formula	symmetry	theory	cell volume [Å³]	number of formula units Z
Sb4SSe5	C2/m	r2SCAN	582.8	2